Calculated properties

## CrTi2O7 in P-3
r2SCAN+rVV10 results
volume: 11.9 Å³/atom